We ran r2SCAN with HSE06 band edges on fluorine replacing selenium (F_Se) in Cu2SiSe3 (Cc) (site 4a at 0.38 0.42 0.12) and found that its (+/-) CTL above the VBM is 0.89 eV and its (+/-) CTL below the CBM is 0.51 eV.
When TaPd7 (C2/m) is calculated with r2SCAN, the density is 12.69 g cm⁻³, the avg. NN distance r_NN is 2.738 Å, the a is 8.810 Å, the b-axis length is 3.931 Å, the cell parameter along the c axis is 7.818 Å and the cell angle beta (conventional cell) is 116.5 deg.
We ran PBEsol on NKN (Pm) (-2.25% biaxial strain in the (001) plane) and found that its cell volume per atom is 12 Å^3/atom.
We ran HSE06 on the (100) surface of BeCu2Br4 (I-42m) (8.4 Å film) and found that its avg. NN distance r_NN is 2.245 Å, its slab thickness d between the centres of the outermost atoms is 8.483 Å and its min. internuclear distance is 2.136 Å.
We ran r2SCAN+rVV10 on Tl3POS3 (P63) and found that its V_zz at the Tl nucleus is -7.78 ×10²¹ V/m², its asymmetry parameter η of the Tl EFG tensor is 0.74, its V_zz at the P nucleus is -1.64 ×10²¹ V/m², its asymmetry parameter η of the P EFG tensor is 0.00, its V_zz at the O nucleus is 8.16 ×10²¹ V/m² and its asymmetry parameter η of the O EFG tensor is 0.00.
When K3TmBi2S6 (C2/m) is calculated with r2SCAN+rVV10, the effective mass of electrons is 0.60 m₀.
When CsLuCdTe3 (Cmcm) is calculated with r2SCAN+rVV10, the energy above the ground-state hull is 0.0 meV/atom, the cohesion energy is 3.61 eV/atom, the density is 6.16 g cm⁻³ and the ΔE_f with SOC is -1.232 eV/atom. Experimentally, it has a density of 6.106 g/cm³ (orthorhombic, X-ray density).
We ran r2SCAN on Sc2Au3Zn (P-3m1) and found that its interband ε_2 at 3 eV is 8.3 and its interband ε_2 at 5 eV is 8.1.
When Ga2TeS2 (Cc) is calculated with r2SCAN+rVV10, the average Ga Bader charge is 1.10 e, the average Te Bader charge is -0.42 e and the average S Bader charge is -0.88 e.
We ran a test of r2SCAN+U's magnetic order (no splitting calculated) on TiRuO4 (P-421m) (remark: not an altermagnet) and found that its HSE06-calculated average altermagnetic (AM) splitting of opposite-spin bands is 0.000 eV.
When γ-Ca2SiO4 (Pnma) is calculated with PBE0, of the electrons alone, at long wavelengths, the birefringence is 0.020 and the refractive index n is 1.644. Experimentally, it has a size of the birefringence of 0.012 (γ) and a refractive index of 1.64 (γ, at 589 nm, least principal value).
When iodine(V) fluoride (Cmc21) (at 1 GPa) is calculated with GW (G0W0 from r2SCAN), the calculated band-gap energy is 8.6 eV.
We ran r2SCAN+U on Sr3ScCrO6 (R-3c) (at 300 K) and found that its median phonon mean free path for heat conduction is 20 nm, its thermal-conductivity-weighted median phonon group velocity is 3.4 km/s and its κ-weighted median phonon relaxation time is 6.6 ps.
We ran r2SCAN+rVV10 with HSE06 band edges on Cd vacancy in Ag2CdSnS4 (Pc) (in the growth that favours it most) and found that its formation energy (charge +2, Fermi level at VBM) is 1.99 eV, its formation energy (charge 0, Fermi level at VBM) is 1.77 eV and its formation energy (charge -2, Fermi level at VBM) is 3.23 eV.
When BaAuO2 (C2/m) is calculated with DD-r2SCANH with spin-orbit coupling, the bandgap difference (lowest direct − fundamental, DD-r2SCANH) is 0.22 eV.
We ran PBEsol on TiAuIn (F-43m) (+2% biaxial strain in the (001) plane) and found that its strain energy is 7.244 meV/atom and its mean biaxial stress (tension positive) is 2.920 GPa.